{"compound": "Ta5Rh", "space_group": "C2/m", "method": "PBEsol+DMFT", "electronic heat capacity coefficient γ [mJ/(mol K²)]": 8.280}
{"compound": "cubic intermetallic MgTiFe4", "space_group": "F-43m", "system": "-0.5% uniaxial strain parallel to [111]", "method": "PBEsol+DMFT", "electronic heat capacity coefficient γ [mJ/(mol K²)]": 64.56}
{"compound": "BaAgGa2Sn", "space_group": "Imm2", "method": "DFT-r2SCAN", "energy above hull [meV/atom]": 43, "cohesive energy [eV/atom]": 3.20, "states at Fermi level [per eV per atom]": 0.39, "unenhanced Sommerfeld coefficient [mJ/(mol K²)]": 4.55, "density [g/cm³]": 6.72, "formation energy with spin-orbit coupling [eV/atom]": -0.428}
{"compound": "cubic intermetallic TiRhCoZn", "space_group": "F-43m", "method": "PBEsol+DMFT", "electronic heat capacity coefficient γ [mJ/(mol K²)]": 1.624}
{"compound": "TmNiC2", "space_group": "Amm2", "method": "DFT-r2SCAN", "energy above hull [meV/atom]": 0.0, "states at Fermi level [per eV per atom]": 0.23, "unenhanced Sommerfeld coefficient [mJ/(mol K²)]": 2.20, "density [g/cm³]": 9.03}
{"compound": "tetragonal lanthanum nickel silver antimonide (La2Ni3AgSb4)", "space_group": "P-4m2", "method": "DFT-r2SCAN", "energy above hull [meV/atom]": 44, "cohesive energy [eV/atom]": 4.17, "states at Fermi level [per eV per atom]": 0.35, "unenhanced Sommerfeld coefficient [mJ/(mol K²)]": 8.4, "density [g/cm³]": 8.16, "formation energy with spin-orbit coupling [eV/atom]": -0.682}
{"compound": "ZrCuZn5", "space_group": "P4/mmm", "method": "DFT-r2SCAN", "energy above hull [meV/atom]": 40, "cohesive energy [eV/atom]": 2.62, "states at Fermi level [per eV per atom]": 0.41, "unenhanced Sommerfeld coefficient [mJ/(mol K²)]": 6.79, "density [g/cm³]": 7.24}
{"compound": "amorphous Hf74Si26 oxide", "method": "r2SCAN+rVV10", "remark": "a learned potential made the glass", "vibrational entropy at 300 K [k_B per atom]": 2.25, "zero-point energy [meV/atom]": 77.1}